Computed values

r2SCAN gives BaPtBiO6 in P312 (remark: doubtful: the average over energy may be far from the value at the Fermi level itself, and can even change the other way) a density of states within about 0.4 eV of the Fermi level of 0.623 states/eV per atom.
HSE06 gives Cu2AgAlNi12 in P-1, No. 2 (-1.5% biaxial strain in the (010) plane) a density of states within about 0.4 eV of the Fermi level of 0.290 states/eV per atom, a spin polarisation near the Fermi level of -27.81 % and a largest spin moment on one atom of 0.976 μB.